Simulation summary

| Compound | Symmetry | Functional | Electron density of states mass [m_e] | Effective density of conduction states at 300 K [per cm³] | Distance to the next conduction band [eV] | Hole mass [m_e] | Hole density of states mass [m_e] | Effective density of valence states at 300 K [per cm³] |
|---|---|---|---|---|---|---|---|---|
| V2Cs4Se7 | C2/m, monoclinic | r²SCAN+rVV10 | 2.2 | 8.2e+19 | 0.01 | 0.61 | 1.1 | 2.9e+19 |
| chalcopyrite Ga2AsP | - | r²SCAN | 0.41 | 6.6e+18 | 0.00 | 0.40 | 1.0 | 2.6e+19 |
| RhLa3O6 | R-3, rhombohedral | r²SCAN | 16 | 1.6e+21 | 0.00 | 10 | 11 | 9.1e+20 |
| RaHgBr4 | I41/amd | r²SCAN+rVV10 | 0.34 | 4.9e+18 | 0.99 | 3.6 | 11 | 8.5e+20 |